Simulation summary

With r2SCAN with HSE06 band edges, we obtain for an oxygen vacancy (VO) in Al2CuAgO4 in P-6m2 (2g (0, 0, 0.18)) (remark: further charges may be stable) a ZPL position for electron capture by a center of charge +1 of 1.60 eV, a Franck–Condon relaxation energy on electron trapping by the +1 charge state of 0.50 eV, a mean phonon energy E_ph for capture of an electron by the +1 charge state of 54 meV, a classical electron capture barrier ΔE_b (initial charge +1) of 0.61 eV, an emission peak energy for radiative electron capture in charge state +1 of 1.10 eV and an emission bandwidth at room temperature for electron capture by a center of charge +1 of 0.44 eV.
With r2SCAN with HSE06 band edges, we obtain for a fluorine vacancy (VF) in GaMgAgF6 in P-31c a ZPL energy for hole capture by the -1 charge state of 2.70 eV, a Franck-Condon shift d_FC for capture of a hole by a center of charge -1 of 1.28 eV, a classical barrier for nonradiative hole capture in charge state -1 of 0.39 eV and a vertical emission energy for radiative hole capture by the -1 state of 1.41 eV.
With r2SCAN+rVV10 with HSE06 band edges, we obtain for a tin atom occupying an indium lattice site (SnIn) in Al2InAs3 in Cc a ZPL energy for hole capture by the 0 charge state of 1.72 eV, a Franck-Condon shift d_FC for capture of a hole by a center of charge 0 of 0.20 eV, an average phonon energy ⟨ħω⟩ for hole trapping at a defect of charge 0 of 26 meV, a lower limit of the Huang-Rhys parameter for hole capture at q = 0 of 7.4, a classical barrier for nonradiative hole capture in charge state 0 of 2.97 eV and a vertical emission energy for radiative hole capture by the 0 state of 1.53 eV.
With r2SCAN with HSE06 band edges, we obtain for an oxygen vacancy (Vac_O) in V3Ba5O12F apatite (12i Wyckoff site with reduced coordinates (0.09, 0.35, 0.58)) (remark: further charges may be stable) a ZPL position for electron capture by a center of charge +2 of 2.84 eV, a Franck–Condon relaxation energy on electron trapping by the +2 charge state of 1.53 eV, an emission peak energy for radiative electron capture in charge state +2 of 1.32 eV and an emission bandwidth at room temperature for electron capture by a center of charge +2 of 0.74 eV.
Calculations on a nitrogen atom occupying an oxygen lattice site (NO) in tetragonal BaO2 with r2SCAN with HSE06 band edges yield a ZPL energy for hole capture by the -1 charge state of 2.68 eV, a Franck-Condon shift d_FC for capture of a hole by a center of charge -1 of 1.11 eV, an average phonon energy ⟨ħω⟩ for hole trapping at a defect of charge -1 of 87 meV, a lower limit of the Huang-Rhys parameter for hole capture at q = -1 of 12.8, a classical barrier for nonradiative hole capture in charge state -1 of 0.55 eV and a vertical emission energy for radiative hole capture by the -1 state of 1.56 eV.
With r2SCAN with HSE06 band edges, we obtain for a potassium atom occupying a barium lattice site (KBa) in BaGeOF4 in Pbcm (remark: further charges may be stable) a ZPL position for electron capture by a center of charge 0 of 4.55 eV, a Franck–Condon relaxation energy on electron trapping by the 0 charge state of 1.61 eV, a mean phonon energy E_ph for capture of an electron by the 0 charge state of 53 meV, a lower-bound estimate of the Huang–Rhys parameter S for electron trapping in charge state 0 of 30.5, a classical electron capture barrier ΔE_b (initial charge 0) of 1.33 eV and an emission peak energy for radiative electron capture in charge state 0 of 2.94 eV.
Calculations on a magnesium atom occupying a gallium lattice site (MgGa) in Al2GaN3 in Cc with r2SCAN with HSE06 band edges (remark: further charges may be stable) yield a ZPL position for electron capture by a center of charge 0 of 3.58 eV, a Franck–Condon relaxation energy on electron trapping by the 0 charge state of 0.59 eV, a mean phonon energy E_ph for capture of an electron by the 0 charge state of 73 meV, a lower-bound estimate of the Huang–Rhys parameter S for electron trapping in charge state 0 of 8.0, a classical electron capture barrier ΔE_b (initial charge 0) of 3.81 eV and an emission peak energy for radiative electron capture in charge state 0 of 2.99 eV.
With r2SCAN with HSE06 band edges, we obtain for a nitrogen atom occupying an oxygen lattice site (NO) in pyroxene ZnCaGe2O6 (Wyck. 8f, x/a = 0.14, y/b = 0.03, z/c = 0.02) a ZPL position for electron capture by a center of charge 0 of 2.73 eV, a Franck–Condon relaxation energy on electron trapping by the 0 charge state of 1.37 eV, a mean phonon energy E_ph for capture of an electron by the 0 charge state of 54 meV, a lower-bound estimate of the Huang–Rhys parameter S for electron trapping in charge state 0 of 25.2, a classical electron capture barrier ΔE_b (initial charge 0) of 0.34 eV and an emission peak energy for radiative electron capture in charge state 0 of 1.37 eV.
With r2SCAN with HSE06 band edges, we obtain for interstitial Mo in monoclinic HfO2 in P21/c (remark: further charges may be stable) a ZPL position for electron capture by a center of charge +3 of 3.00 eV, a Franck–Condon relaxation energy on electron trapping by the +3 charge state of 1.73 eV, a mean phonon energy E_ph for capture of an electron by the +3 charge state of 43 meV, a classical electron capture barrier ΔE_b (initial charge +3) of 0.23 eV, an emission peak energy for radiative electron capture in charge state +3 of 1.26 eV and an emission bandwidth at room temperature for electron capture by a center of charge +3 of 0.78 eV.
With r2SCAN with HSE06 band edges, we obtain for a fluorine atom occupying an oxygen lattice site (F_O) in V2SrO6 in C2/m (4i Wyckoff site with reduced coordinates (0.32, 0, 0.85)) (remark: The perfect crystal gains by a distortion that a defect or a carrier set off in another calculation, so it is probably unstable at 0 K, and these numbers are for the undistorted form) a ZPL energy for hole capture by the 0 charge state of 2.48 eV, a Franck-Condon shift d_FC for capture of a hole by a center of charge 0 of 0.58 eV, an average phonon energy ⟨ħω⟩ for hole trapping at a defect of charge 0 of 84 meV, a classical barrier for nonradiative hole capture in charge state 0 of 1.55 eV, a vertical emission energy for radiative hole capture by the 0 state of 1.90 eV and an emission FWHM at room temperature for hole capture in charge state 0 of 0.54 eV.
Calculations on an aluminum interstitial (Al_i) in AlInO3 in P63/mmc with r2SCAN with HSE06 band edges (remark: further charges may be stable) yield a ZPL energy for hole capture by the +2 charge state of 2.67 eV, a Franck-Condon shift d_FC for capture of a hole by a center of charge +2 of 1.25 eV, a vertical emission energy for radiative hole capture by the +2 state of 1.41 eV and an emission FWHM at room temperature for hole capture in charge state +2 of 0.74 eV.
With r2SCAN+rVV10 with HSE06 band edges, we obtain for Mg vacancy in Mg2Al2S5 in P-3m1 (remark: further charges may be stable) a ZPL position for electron capture by a center of charge -1 of 1.63 eV, a Franck–Condon relaxation energy on electron trapping by the -1 charge state of 0.59 eV, a mean phonon energy E_ph for capture of an electron by the -1 charge state of 42 meV, a lower-bound estimate of the Huang–Rhys parameter S for electron trapping in charge state -1 of 14.2, a classical electron capture barrier ΔE_b (initial charge -1) of 0.45 eV and an emission peak energy for radiative electron capture in charge state -1 of 1.03 eV.
Calculations on a zinc vacancy (VZn) in ordered Cd0.5Zn0.5S in Pmc21 with r2SCAN with HSE06 band edges (remark: further charges may be stable) yield a ZPL position for electron capture by a center of charge -1 of 1.47 eV, a Franck–Condon relaxation energy on electron trapping by the -1 charge state of 0.38 eV, a mean phonon energy E_ph for capture of an electron by the -1 charge state of 22 meV, a lower-bound estimate of the Huang–Rhys parameter S for electron trapping in charge state -1 of 17.1, a classical electron capture barrier ΔE_b (initial charge -1) of 0.78 eV and an emission peak energy for radiative electron capture in charge state -1 of 1.09 eV.
Calculations on a calcium vacancy (VCa) in Ca3SeS2 in P-3m1 (Wyckoff position 1a (0, 0, 0)) with r2SCAN with HSE06 band edges yield a ZPL position for electron capture by a center of charge -1 of 2.42 eV.
Calculations on interstitial Si in Cu2SiS3 in Cmc21 with r2SCAN with HSE06 band edges yield a ZPL energy for hole capture by the -1 charge state of 1.33 eV, a Franck-Condon shift d_FC for capture of a hole by a center of charge -1 of 0.26 eV, an average phonon energy ⟨ħω⟩ for hole trapping at a defect of charge -1 of 29 meV, a lower limit of the Huang-Rhys parameter for hole capture at q = -1 of 8.8, a classical barrier for nonradiative hole capture in charge state -1 of 1.14 eV and a vertical emission energy for radiative hole capture by the -1 state of 1.08 eV.
Calculations on a europium atom occupying an indium lattice site (EuIn) in WIn6O12 in R-3 with r2SCAN with HSE06 band edges yield a ZPL position for electron capture by a center of charge +1 of 2.59 eV, a Franck–Condon relaxation energy on electron trapping by the +1 charge state of 0.56 eV, a mean phonon energy E_ph for capture of an electron by the +1 charge state of 62 meV, a lower-bound estimate of the Huang–Rhys parameter S for electron trapping in charge state +1 of 9.0 and an emission peak energy for radiative electron capture in charge state +1 of 2.03 eV.
With r2SCAN+rVV10 with HSE06 band edges, we obtain for a niobium atom occupying a hafnium lattice site (NbHf) in HfS2 in P63/mmc a ZPL energy for hole capture by the 0 charge state of 1.04 eV, a Franck-Condon shift d_FC for capture of a hole by a center of charge 0 of 0.34 eV, an average phonon energy ⟨ħω⟩ for hole trapping at a defect of charge 0 of 34 meV, a lower limit of the Huang-Rhys parameter for hole capture at q = 0 of 10.2, a classical barrier for nonradiative hole capture in charge state 0 of 0.36 eV and a vertical emission energy for radiative hole capture by the 0 state of 0.70 eV.
Calculations on a lithium vacancy (VLi) in MgCa2Li4Si2N6 in C2/m with r2SCAN with HSE06 band edges (remark: further charges may be stable) yield a ZPL position for electron capture by a center of charge 0 of 3.83 eV, a Franck–Condon relaxation energy on electron trapping by the 0 charge state of 0.81 eV, a mean phonon energy E_ph for capture of an electron by the 0 charge state of 72 meV, a lower-bound estimate of the Huang–Rhys parameter S for electron trapping in charge state 0 of 11.4, a classical electron capture barrier ΔE_b (initial charge 0) of 2.79 eV and an emission peak energy for radiative electron capture in charge state 0 of 3.01 eV.
With r2SCAN with HSE06 band edges, we obtain for a beryllium interstitial (Be_i) in BeZnSe2 in I-42d (remark: further charges may be stable) a ZPL energy for hole capture by the 0 charge state of 2.30 eV, a Franck-Condon shift d_FC for capture of a hole by a center of charge 0 of 0.85 eV, an average phonon energy ⟨ħω⟩ for hole trapping at a defect of charge 0 of 28 meV, a lower limit of the Huang-Rhys parameter for hole capture at q = 0 of 30.2, a classical barrier for nonradiative hole capture in charge state 0 of 0.62 eV and a vertical emission energy for radiative hole capture by the 0 state of 1.45 eV.
Calculations on Ti on Nb's site in ferroelectric LiNbO3 in R3c with r2SCAN with HSE06 band edges (remark: further charges may be stable) yield a ZPL position for electron capture by a center of charge 0 of 3.93 eV, a Franck–Condon relaxation energy on electron trapping by the 0 charge state of 1.29 eV, a mean phonon energy E_ph for capture of an electron by the 0 charge state of 57 meV, a lower-bound estimate of the Huang–Rhys parameter S for electron trapping in charge state 0 of 22.7, a classical electron capture barrier ΔE_b (initial charge 0) of 1.36 eV and an emission peak energy for radiative electron capture in charge state 0 of 2.65 eV.
With HSE, we obtain for an iridium atom occupying a molybdenum lattice site (IrMo) in molybdenite (MoS2) in P63/mmc a ZPL energy for hole capture by the -1 charge state of 0.87 eV, a Franck-Condon shift d_FC for capture of a hole by a center of charge -1 of 0.26 eV, an average phonon energy ⟨ħω⟩ for hole trapping at a defect of charge -1 of 17 meV, a classical barrier for nonradiative hole capture in charge state -1 of 0.36 eV, a vertical emission energy for radiative hole capture by the -1 state of 0.61 eV and an emission FWHM at room temperature for hole capture in charge state -1 of 0.28 eV.
With r2SCAN+rVV10 with HSE06 band edges, we obtain for P on Si's site in stannite Cu2HgSiTe4 in I-42m a ZPL energy for hole capture by the 0 charge state of 0.58 eV, a Franck-Condon shift d_FC for capture of a hole by a center of charge 0 of 0.13 eV, an average phonon energy ⟨ħω⟩ for hole trapping at a defect of charge 0 of 12 meV, a lower limit of the Huang-Rhys parameter for hole capture at q = 0 of 10.6, a classical barrier for nonradiative hole capture in charge state 0 of 0.40 eV and a vertical emission energy for radiative hole capture by the 0 state of 0.45 eV.
With r2SCAN+rVV10 with HSE06 band edges, we obtain for an aluminum vacancy (VAl) in AlAuTe2 in Ibam a ZPL position for electron capture by a center of charge 0 of 0.93 eV, a Franck–Condon relaxation energy on electron trapping by the 0 charge state of 0.09 eV, an emission peak energy for radiative electron capture in charge state 0 of 0.84 eV and an emission bandwidth at room temperature for electron capture by a center of charge 0 of 0.16 eV.
Calculations on a fluorine atom occupying an oxygen lattice site (FO) in GeS2O6 in P21/c (site multiplicity 4, Wyckoff letter e, coordinates 0.3 0.72 0.59) with r2SCAN with HSE06 band edges yield a ZPL position for electron capture by a center of charge +1 of 2.68 eV and a classical electron capture barrier ΔE_b (initial charge +1) of 0.01 eV.
With r2SCAN with HSE06 band edges, we obtain for a beryllium atom occupying a boron lattice site (BeB) in Tm3B5O12 in Pmna (8i Wyckoff site with reduced coordinates (0.2, 0.47, 0.15)) (remark: further charges may be stable) a ZPL position for electron capture by a center of charge 0 of 5.67 eV, a Franck–Condon relaxation energy on electron trapping by the 0 charge state of 1.30 eV, a mean phonon energy E_ph for capture of an electron by the 0 charge state of 84 meV, a lower-bound estimate of the Huang–Rhys parameter S for electron trapping in charge state 0 of 15.5, a classical electron capture barrier ΔE_b (initial charge 0) of 3.68 eV and an emission peak energy for radiative electron capture in charge state 0 of 4.37 eV.
Calculations on Mn on In's site in InAlN2 in Pmc21 with r2SCAN with HSE06 band edges yield a ZPL position for electron capture by a center of charge +1 of 1.27 eV.
With HSE, we obtain for a sulfur interstitial (S_i) in zinc-blende ZnS in F-43m a ZPL position for electron capture by a center of charge +1 of 2.76 eV, a Franck–Condon relaxation energy on electron trapping by the +1 charge state of 0.48 eV, a mean phonon energy E_ph for capture of an electron by the +1 charge state of 40 meV, a lower-bound estimate of the Huang–Rhys parameter S for electron trapping in charge state +1 of 12.0, a classical electron capture barrier ΔE_b (initial charge +1) of 2.71 eV and an emission peak energy for radiative electron capture in charge state +1 of 2.28 eV.
Calculations on an oxygen interstitial (O_i) in X2-Y2SiO5 in C2/c with r2SCAN with HSE06 band edges (remark: further charges may be stable) yield a ZPL position for electron capture by a center of charge 0 of 3.49 eV and a Franck–Condon relaxation energy on electron trapping by the 0 charge state of 3.52 eV.
Calculations on a chlorine atom occupying an oxygen lattice site (ClO) in corundum-type Nb2Mg4O9 (12g (0.03, 0.35, 0.92)) with r2SCAN with HSE06 band edges yield a ZPL energy for hole capture by the 0 charge state of 4.19 eV.
With r2SCAN with HSE06 band edges, we obtain for a magnesium atom occupying a neodymium lattice site (MgNd) in MoNdO4Br in P-1 (2i Wyckoff site with reduced coordinates (0.14, 0.13, 0.73)) (remark: further charges may be stable) a ZPL position for electron capture by a center of charge 0 of 1.57 eV, a Franck–Condon relaxation energy on electron trapping by the 0 charge state of 1.16 eV, a mean phonon energy E_ph for capture of an electron by the 0 charge state of 26 meV, a lower-bound estimate of the Huang–Rhys parameter S for electron trapping in charge state 0 of 43.6 and a classical electron capture barrier ΔE_b (initial charge 0) of 0.04 eV.
Calculations on S vacancy in WMoSeS3 in P3m1 (site 1b at 1/3 2/3 0.43) with r2SCAN+rVV10 with HSE06 band edges yield a ZPL energy for hole capture by the -1 charge state of 0.79 eV, a Franck-Condon shift d_FC for capture of a hole by a center of charge -1 of 0.08 eV, a vertical emission energy for radiative hole capture by the -1 state of 0.71 eV and an emission FWHM at room temperature for hole capture in charge state -1 of 0.15 eV.
With r2SCAN with HSE06 band edges, we obtain for an oxygen interstitial (O_i) in Y7LaO12 in C2/c a ZPL position for electron capture by a center of charge 0 of 3.56 eV.